First-principles data

compound  space group  functional  entropy of lattice vibrations at 50 K [J/(mol K)]  entropy of lattice vibrations at 100 K [J/(mol K)]  entropy of lattice vibrations at 200 K [J/(mol K)]  entropy of lattice vibrations at 298 K [J/(mol K)]  entropy of lattice vibrations at 600 K [J/(mol K)]  entropy of lattice vibrations at 1000 K [J/(mol K)]
olivine MnFeSiO4  -  r2SCAN+U  6.3  29.4  81.9  126.7  227.5  310.8
FrZnI3  Cmc21  r2SCAN+rVV10  82.5  150.5  230.5  279.0  365.5  429.0
Rb2Zr3OF12  R-3m, No. 166  r²SCAN  41  128  302  443  727  950
Ba2LuBiO6 (barium lutetium bismuth oxide)  R-3, No. 148  r²SCAN  29  90  197  276  435  559